First-principles data

formula  symmetry  method  volume of the unit cell [Å³]  number of formula units Z
RbMn2P2H  C2/m  r2SCAN meta-GGA  464.9  4